Computed values

Task: estimate the r²SCAN + SOC result for holes in BiTe2 (space group C2/m) (remark: The undoped crystal's own electrons and holes change the coefficient by 10 μV/K or more up to 10¹⁹ per cm³ at 300 K, up to 10¹⁹ at 600 K and up to 10²⁰ at 900 K, and the second set's often at heavier doping and lower temperature too. Those values hang on the gap, and on giving electrons and holes the same relaxation time. r2SCAN usually makes a gap too narrow. HSE06 gives these bands a gap of 0.15 eV).
Answer: peak τ-scaled power factor σS²/τ at 300 K 11 ×10¹⁰ W/(m K² s), peak τ-scaled power factor σS²/τ at 600 K 32 ×10¹⁰ W/(m K² s) and peak τ-scaled power factor σS²/τ at 900 K 45 ×10¹⁰ W/(m K² s)

Task: estimate the MACE-MPA-0 (machine-learned potential) result for tetragonal intermetallic Nb2FeIr (space group P4/mmm, tetragonal).
Answer: bulk modulus B 176 GPa

Task: estimate the r²SCAN+U+rVV10 shifted to the HSE06 gap result for Na2MnSnCl6 (space group R3).
Answer: long-wavelength refractive index 1.87, high-frequency relative permittivity 3.51, index of refraction n for 589 nm light 1.93, long-wavelength birefringence 0.003, 589 nm birefringence 0.001 and reciprocal dispersive power 20

Q: What does r²SCAN+rVV10 with HSE06 band edges give for Nb(110) on a CeO2(110) substrate?
A: The Schottky barrier Φ_n is 0.49 eV.

Q: What does r²SCAN give for tetragonal intermetallic FeOs (space group P4/nmm, tetragonal)?
A: The r2SCAN saturation magnetization μ_0M_s is 1.43 T, the magnetocrystalline anisotropy field from self-consistent r2SCAN calculations is -19.1 T, the self-consistent r2SCAN energy-product limit is 0 kJ/m³ and the κ (magnetic hardness, r2SCAN, self-consistent) is 0.00.

Task: estimate the r²SCAN+rVV10 result for tetragonal cesium europium chloride Cs2EuCl4 (space group I4/mmm, tetragonal).
Answer: opposite-spin valence band edge below the VBM 4.55 eV and energy separation between the spin-up and spin-down conduction band minima 0.05 eV

Q: What does r²SCAN give for trigonal thallium copper palladium fluoride Tl3Cu2PdF9 (space group P-3m1, trigonal)?
A: The E_f is -1.81 eV atom⁻¹.

Q: What does r²SCAN shifted to the HSE06 gap give for cubic I1 K2 O6 Pr1 (space group Fm-3m, cubic) (remark: 4f levels left out)?
A: The long-wavelength refractive index is 1.81, the high-frequency relative permittivity is 3.28, the index of refraction n for 589 nm light is 1.84, the reciprocal dispersive power is 43, the direct absorption edge (α = 1 μm⁻¹) is 5.25 eV and the calculated E_onset − E_g is 1.02 eV.

Q: What does PBEsol give for PtNi5 (space group P-6m2) (+1.5% biaxial strain in the (0001) plane, other dimensions held)?
A: The lowest Γ-point phonon frequency excluding acoustic modes (imaginary reported as negative) is 53.34 cm⁻¹.

Q: What does r²SCAN give for trigonal Be1 Hg7 S1 Se7 (space group P3m1, trigonal)?
A: The lowest Γ-point phonon frequency excluding acoustic modes (imaginary reported as negative) is 13.01 cm⁻¹.

Q: What does r²SCAN with HSE06 band edges give for a Nb substitutional on Zr (Nb_{Zr}) in orthorhombic-I zirconia?
A: The free-to-bound emission linewidth at 300 K (hole capture in charge state 0) is 0.63 eV.

Task: estimate the HSE06 result for cotunnite (lead chloride).
Answer: E_f -1.23 eV atom⁻¹
In the lab, it shows a formation enthalpy of -359.6 kJ/mol (PbCl2 structure).

Task: estimate the r²SCAN result for orthorhombic intermetallic Ba5Sr3 (space group Pmm2, orthorhombic).
Answer: n(Ba 5p) per atom summed over filled states 6.0 and Ba 5p-band center vs. E_F (occupied states) -14.66 eV

Q: What does AM05 give for KBiSe2 (space group R-3m)?
A: The E_f is -0.78 eV atom⁻¹.

Q: What does PBEsol give for Ni7GaAs2 (space group I4/mmm) (+1% biaxial strain in the (001) plane)?
A: The volume is 12.3 Å³ per atom.

Q: What does r²SCAN give for Ti4Ta2C3S3 (space group C2/c)?
A: The E_f is -1.27 eV atom⁻¹.

Task: estimate the r²SCAN + SOC result for electrons in Sr2ZrGeO6 (space group Fm-3m).
Answer: peak τ-scaled power factor σS²/τ at 300 K 12 ×10¹⁰ W/(m K² s), peak τ-scaled power factor σS²/τ at 600 K 36 ×10¹⁰ W/(m K² s) and peak τ-scaled power factor σS²/τ at 900 K 61 ×10¹⁰ W/(m K² s)

Task: estimate the r²SCAN+rVV10 result for R-3m BaTiF6(11-20) on Fddd RuAl2(111).
Answer: interfacial work of separation 0.664 J m⁻², shortest nearest-neighbour distance across the interface 1.80 Å and interfacial dipole 0.0604 eV

Q: What does r²SCAN+rVV10 give for Ba3Bi2 (space group P-3m1) (at 300 K)?
A: The frequency below which phonons contribute 50% of κ_L in 100 nm grains is 32 cm⁻¹ and the frequency below which phonons contribute 90% of κ_L in 100 nm grains is 68 cm⁻¹.

Task: estimate the r²SCAN result for orthorhombic francium magnesium aluminum fluoride FrMgAlF6 (space group Imma, orthorhombic).
Answer: zz component of the Al electric-field-gradient tensor in its principal axis system 1.57 ×10²¹ V/m², η_Q(Al) 0.07, magnitude of the Al quadrupole coupling constant 5.55 MHz and highest NQR transition frequency for Al 1.66 MHz

Task: estimate the r²SCAN result for Y2Pd5Ag (space group I4/mmm).
Answer: zz component of the Y electric-field-gradient tensor in its principal axis system 1.50 ×10²¹ V/m², η_Q(Y) 0.46, zz component of the Ag electric-field-gradient tensor in its principal axis system -8.88 ×10²¹ V/m² and η_Q(Ag) 0.00

Q: What does HSE12s+SOC give for hexagonal hafnium nickel germanide HfNi6Ge6 (space group P6/mmm, hexagonal) (-0.75% biaxial strain parallel to (0001))?
A: The calculated E_gap is 0.00 eV.

Q: What does r²SCAN give for hexagonal intermetallic MgIrZn4 (space group P6/mmm, hexagonal)?
A: The calculated band gap in the presence of spin-orbit coupling is 0.00 eV.

Task: estimate the r²SCAN result for tetragonal intermetallic Au2ZnAl (space group P4mm, tetragonal).
Answer: average partial charge on gold by Bader partitioning -1.17 e, average partial charge on zinc by Bader partitioning 0.51 e and average partial charge on aluminum by Bader partitioning 1.83 e

Task: estimate the r²SCAN result for La2C2Cl (space group C2/c).
Answer: unscreened intraband plasma energy 2.83 eV, lowest of the three principal unscreened plasma energies 0.47 eV, lowest plasmon energy ħω_pl 11.48 eV, solar absorptivity of the opaque material 55 %, T_lum (film thickness 10 nm) 40 % and width of the photon-energy range with hyperbolic dispersion 0.63 eV

Q: What does r²SCAN give for monoclinic intermetallic Pd4Pt3Cu2 (space group C2/m, monoclinic)?
A: The D(E_F) is 1.02 per eV per atom.

Q: What does r²SCAN give for orthorhombic indium oxyhydroxide (InO(OH)) (space group Pmn2_1, orthorhombic)?
A: The C11 is 255 GPa, the C12 is 81.0 GPa, the C13 is 89.9 GPa, the C22 is 192 GPa, the C23 is 94.6 GPa and the C33 is 225 GPa.

Task: estimate the r²SCAN with HSE06 band edges result for largely disordered CrHf on amorphous ZrO2 with 4.5 O/nm² between them (remark: a learned potential made the glass; doubtful).
Answer: Schottky barrier Φ_p 4.255 eV

Q: What does r²SCAN+rVV10 with HSE06 band edges give for H at an interstitial site (H_{i}) in orthorhombic barium mercury selenide BaHgSe2 (space group Pmc2_1, orthorhombic) (optimal growth conditions for forming the defect)?
A: The defect formation energy at the valence band maximum (q = +1) is 0.21 eV and the defect formation energy at the valence band maximum (q = -1) is 2.62 eV.

Task: estimate the r²SCAN result for the neutral Rh vacancy (V_{Rh}) in tetragonal intermetallic RhGa3 (space group P4_2/mnm, tetragonal) (Rh-rich growth conditions).
Answer: energy of formation with atoms fixed at their unrelaxed positions 3.24 eV and net moment change 0.0 μ_B

Q: What does PET-OMat-S (machine-learned potential) give for rhombohedral Al4 Cd1 P4 Te1 (space group R3m, rhombohedral)?
A: The volume is 23.2 Å³ per atom.

Q: What does r²SCAN give for Ba2Mg3Ge4 (space group C2/m)?
A: The free-carrier plasma frequency is 1.90 eV, the RMS Fermi velocity is 3.39 ×10⁵ m/s, the ρ_0 × λ is 50.6 ×10⁻¹⁶ Ω m², the smallest intraband plasma frequency is 1.51 eV, the ħω_p (max) is 2.16 eV and the best-axis ρλ is 36.8 ×10⁻¹⁶ Ω m².